crystal, method, minimum distance across the interface d_min [Å]
NbAs(001)/MgAg(100) interface, r²SCAN+rVV10, 2.68